Computed values

1. Zr2Ni2Ga (space group Immm, orthorhombic): r2SCAN plasma frequency 3.87 eV, rms Fermi velocity 3.63 ×10⁵ m/s, resistivity times mean free path 12.7 ×10⁻¹⁶ Ω m², lowest plasma frequency 3.13 eV, highest plasma frequency 4.66 eV, resistivity times mean free path along best axis 9.58 ×10⁻¹⁶ Ω m²
2. Ta3Ru (space group Pm-3n, cubic): r2SCAN plasma frequency 4.60 eV, rms Fermi velocity 4.66 ×10⁵ m/s, resistivity times mean free path 11.5 ×10⁻¹⁶ Ω m²
3. YPt2Sn (space group Cmcm, orthorhombic): r2SCAN plasma frequency 3.85 eV, rms Fermi velocity 6.10 ×10⁵ m/s, resistivity times mean free path 21.4 ×10⁻¹⁶ Ω m², lowest plasma frequency 3.01 eV, highest plasma frequency 5.02 eV, resistivity times mean free path along best axis 13.2 ×10⁻¹⁶ Ω m²
4. Zr2Rh3Al (space group P63/mmc, hexagonal): r2SCAN plasma frequency 3.61 eV, rms Fermi velocity 3.56 ×10⁵ m/s, resistivity times mean free path 14.4 ×10⁻¹⁶ Ω m², lowest plasma frequency 2.93 eV, highest plasma frequency 4.69 eV, resistivity times mean free path along best axis 9.26 ×10⁻¹⁶ Ω m²
5. Y2Fe2Si2B (space group C2/m, monoclinic): r2SCAN plasma frequency 2.25 eV, rms Fermi velocity 3.01 ×10⁵ m/s, resistivity times mean free path 33.8 ×10⁻¹⁶ Ω m², lowest plasma frequency 1.29 eV, highest plasma frequency 2.92 eV, resistivity times mean free path along best axis 20.2 ×10⁻¹⁶ Ω m²
6. Sr3Cu2Ga4 (space group C2/m): r2SCAN plasma frequency 3.85 eV, rms Fermi velocity 5.76 ×10⁵ m/s, resistivity times mean free path 21.3 ×10⁻¹⁶ Ω m², lowest plasma frequency 1.98 eV, highest plasma frequency 4.81 eV, resistivity times mean free path along best axis 14.2 ×10⁻¹⁶ Ω m²
7. ZrPtZn3 (space group P21/m): r2SCAN plasma frequency 4.01 eV, rms Fermi velocity 4.62 ×10⁵ m/s, resistivity times mean free path 14.7 ×10⁻¹⁶ Ω m², lowest plasma frequency 3.39 eV, highest plasma frequency 4.85 eV, resistivity times mean free path along best axis 10.2 ×10⁻¹⁶ Ω m²
8. Ba3CoN2F (space group P4/mmm, tetragonal): r2SCAN plasma frequency 1.80 eV, rms Fermi velocity 2.81 ×10⁵ m/s, resistivity times mean free path 48.4 ×10⁻¹⁶ Ω m², lowest plasma frequency 0.92 eV, highest plasma frequency 2.10 eV, resistivity times mean free path along best axis 35.2 ×10⁻¹⁶ Ω m²
9. Y3AgGa12 (space group P4/mmm): r2SCAN plasma frequency 5.17 eV, rms Fermi velocity 7.82 ×10⁵ m/s, resistivity times mean free path 15.4 ×10⁻¹⁶ Ω m², lowest plasma frequency 3.80 eV, highest plasma frequency 5.73 eV, resistivity times mean free path along best axis 12.9 ×10⁻¹⁶ Ω m²
10. YPdGe2 (space group Immm, orthorhombic): r2SCAN plasma frequency 3.59 eV, rms Fermi velocity 5.37 ×10⁵ m/s, resistivity times mean free path 22.3 ×10⁻¹⁶ Ω m², lowest plasma frequency 2.44 eV, highest plasma frequency 4.33 eV, resistivity times mean free path along best axis 15.9 ×10⁻¹⁶ Ω m²
11. AgZn2Al2 (space group R-3m, rhombohedral): r2SCAN plasma frequency 7.67 eV, rms Fermi velocity 12.4 ×10⁵ m/s, resistivity times mean free path 10.9 ×10⁻¹⁶ Ω m², lowest plasma frequency 7.47 eV, highest plasma frequency 8.06 eV, resistivity times mean free path along best axis 9.68 ×10⁻¹⁶ Ω m²
12. Ca2PdPt4Si3 (space group P-4m2, tetragonal): r2SCAN plasma frequency 4.17 eV, rms Fermi velocity 4.60 ×10⁵ m/s, resistivity times mean free path 13.8 ×10⁻¹⁶ Ω m², lowest plasma frequency 3.38 eV, highest plasma frequency 4.52 eV, resistivity times mean free path along best axis 11.5 ×10⁻¹⁶ Ω m²
13. Ti2Pd9Ag (space group P4/mmm, tetragonal): r2SCAN plasma frequency 3.83 eV, rms Fermi velocity 3.99 ×10⁵ m/s, resistivity times mean free path 15.8 ×10⁻¹⁶ Ω m², lowest plasma frequency 2.30 eV, highest plasma frequency 4.39 eV, resistivity times mean free path along best axis 12.8 ×10⁻¹⁶ Ω m²
14. Sc5Pd2 (space group Cccm): r2SCAN plasma frequency 2.20 eV, rms Fermi velocity 2.17 ×10⁵ m/s, resistivity times mean free path 23.8 ×10⁻¹⁶ Ω m², lowest plasma frequency 1.85 eV, highest plasma frequency 2.40 eV, resistivity times mean free path along best axis 20.1 ×10⁻¹⁶ Ω m²
15. stannite Cu2HgGeTe4 (space group I-42m): r2SCAN+rVV10 plasma frequency 0.51 eV, rms Fermi velocity 3.14 ×10⁵ m/s, resistivity times mean free path 685 ×10⁻¹⁶ Ω m², lowest plasma frequency 0.47 eV, highest plasma frequency 0.54 eV, resistivity times mean free path along best axis 650 ×10⁻¹⁶ Ω m²
16. Sc8Ru2In (space group Imm2, orthorhombic): r2SCAN plasma frequency 1.73 eV, rms Fermi velocity 1.91 ×10⁵ m/s, resistivity times mean free path 33.6 ×10⁻¹⁶ Ω m², lowest plasma frequency 1.19 eV, highest plasma frequency 1.98 eV, resistivity times mean free path along best axis 26.7 ×10⁻¹⁶ Ω m²